First-principles data

Crystal; Symmetry; Functional; Magnitude of the valence-band spin splitting [meV]; Valence-band spin-splitting coefficient α [eV Å]; Conduction band spin-splitting energy [meV]; Spin-splitting strength α in the conduction band [eV Å]
Cs3Rb4AgF8; C2/m, monoclinic; r2SCAN+SOC; 0.00; 0.00; 0.00; 0.00
ZnAs2; P21/c; r2SCAN+SOC; 0.00; 0.00; 0.00; 0.00
Nb2Pd3Se8; Pbam; r2SCAN+SOC; 0.00; 0.00; 0.00; 0.00
Sr2Ge2Se5; P21/c, monoclinic; r2SCAN+SOC; 0.00; 0.00; 0.00; 0.00